Simulation summary

Crystal; Symmetry; System; experiment; Method; Remark; Result
CsTmZnSe3; Cmcm, #63; Se vacancy, 8f position, fractional coordinates 0, 0.38, 0.56, synthesis conditions most favouring the defect; -; r2SCAN+rVV10 with HSE06 band edges; further charges may be stable; "defect formation energy at the valence band maximum (q = +2) -0.62 eV; defect formation energy at the valence band maximum (q = +1) 0.44 eV; defect formation energy at the valence band maximum (q = 0) 1.63 eV"
Zr9C4O2; P-3c1, #165; -; -; r2SCAN; -; "shortest Zr–C distance 2.28 Å; shortest Zr–O distance 2.32 Å"
Ba4PdP2; I-42d, #122; -; -; r2SCAN+rVV10 shifted to the HSE06 gap; -; "calculated E_onset − Eg 0.01 eV; direct absorption edge (α = 10 μm⁻¹) 1.33 eV; α_dir(589 nm) 27 per μm; maximum theoretical PV efficiency for a 0.5-micrometer-thick absorber (direct absorption only) 31.0 %"
PuHfBr6; C2/m, #12; -; -; r2SCAN+rVV10; -; CBM effective mass 0.73 m₀
SrSnS2; P4/mmm, #123; -; -; r2SCAN+rVV10; -; "energy above hull (E_hull) 51 meV atom⁻¹; cohesive energy 4.35 eV/atom; ρ_calc 4.36 g cm⁻³; ΔEf with SOC -1.455 eV/atom"
Rb3NdTm2Se6; C2/m, #12; -; -; r2SCAN+rVV10; 4f levels left out; "energy above hull (E_hull) 5 meV atom⁻¹; ρ_calc 5.56 g cm⁻³"
RbTl2PaTe4; P2/m, #10; -; -; r2SCAN+rVV10; -; CBM effective mass 6.40 m₀
Ni4Cu; I4/mmm, #139; -; -; PBEsol; -; "electronic DOS in a window of about ±0.4 eV centered on the Fermi energy 1.363 states/eV per atom; spin polarisation in the vicinity of the Fermi level -56.62 %; Voigt–Reuss–Hill shear modulus 95.49 GPa; E_VRH 249.8 GPa; highest spin magnetic moment among all atomic sites 0.642 Bohr magnetons; polycrystalline Poisson's ratio ν (Hill average) 0.308"
Ta2V2AuC3; P63/mmc; -; -; r2SCAN; -; product of resistivity and electron mean free path along the least favourable axis 31.4 ×10⁻¹⁶ Ω m²
C38H34Br2P2Pd; P-1; -; -; r2SCAN+rVV10; -; "energy above hull (E_hull) 151 meV atom⁻¹; cohesive energy 5.05 eV/atom; ρ_calc 1.71 g cm⁻³"
CsPdCl3; Ibam; -; -; HSE06; -; calculated VBM–CBM gap 3.07 eV
tetragonal TiSb2(110)/rock-salt MgO(100); -; -; -; r2SCAN+rVV10; -; "shortest interfacial contact distance 3.06 Å; interface dipole Δ 0.592 eV"
NiPt(BO3)2; R-3, #148; temp. 600 K; -; r2SCAN+U; -; "grain-interior phonon thermal conductivity parallel to a at 100 nm grain size 10 W/(m K); single-grain lattice thermal conductivity κl (b axis, 100 nm grain) 10 W/(m K); phonon thermal conductivity in the c direction inside one 100 nm grain 5.7 W/(m K)"
amorphous Nd0.6Hf0.4O1.7 on GaN; -; -; -; dielectric-dependent PBE0; "a learned potential made the glass; 4f levels left out"; calculated insulator band gap 5.713 eV
Y5PS4; I4/m; -; -; r2SCAN; -; formation energy per atom -2.23 eV/atom
(100)-oriented AuInTe2 surface; P2_1, #4; 13.7 Å thick film; -; optB88-vdW; doubtful: it includes the strain energy of another functional's geometry; surface energy σ 0.19 J m⁻²
K2AgClF6; P-1, #2; -; -; r2SCAN; -; "3p-projected electron count per K site in the occupied bands 6.0; VBM-referenced center of mass of the occupied K 3p partial DOS -10.62 eV; 4d-projected electron count per Ag site in the occupied bands 8.9; VBM-referenced center of mass of the occupied Ag 4d partial DOS -3.78 eV; 3p-projected electron count per Cl site in the occupied bands 4.6; VBM-referenced center of mass of the occupied Cl 3p partial DOS -1.53 eV"
La3Zn; Immm; -; -; r2SCAN; -; "5d-projected electron count per La site in the occupied bands 2.4; barycentre of the filled part of the La 5d band referenced to the Fermi energy -1.00 eV; 4f-projected electron count per La site in the occupied bands 0.1; barycentre of the filled part of the La 4f band referenced to the Fermi energy -0.67 eV; 3d-projected electron count per Zn site in the occupied bands 9.9; barycentre of the filled part of the Zn 3d band referenced to the Fermi energy -7.09 eV"
cubic GaSb(100)/cubic CuI(100) stack, coincidence cell 2; -; -; -; r2SCAN+rVV10; not checked against measurements; "band offset VBM(GaSb) − VBM(CuI) -0.12 eV; band offset CBM(GaSb) − CBM(CuI) -1.36 eV"
hexagonal WN(10-12)/orthorhombic BaTiO3(100); -; -; -; r2SCAN+rVV10; this method failed a lab check: work of separation; work of separation per unit area 2.97 J m⁻²
Fr4RbHg3F12; Im-3m, #229; -; -; HSE06; -; max abs(m) in Hg atomic spheres 0.12 Bohr magnetons
CoNi2Pd; R3m, #160; -; -; r2SCAN; -; "plasma frequency ωp 6.39 eV; square root of the mean-square Fermi velocity 4.30 ×10⁵ m/s; resistivity–mean free path product (ρλ) 6.42 ×10⁻¹⁶ Ω m²; ωp,min 5.14 eV; maximum Drude plasma frequency 6.94 eV; electrical resistivity times electron mean free path (ρ·λ) for transport along the best axis 5.15 ×10⁻¹⁶ Ω m²"
C4H8ClN; P2_1/c, #14; -; -; r2SCAN+rVV10; -; "average Bader charge of H 0.24 e; average Bader charge of N -1.16 e; average Bader charge of Cl -0.77 e"
stibnite (Sb2S3); Pnma, #62; -; smallest direct gap 1.72 eV (single crystal, optical absorption); HSE06+D3(BJ); -; calculated minimum direct band gap 1.680 eV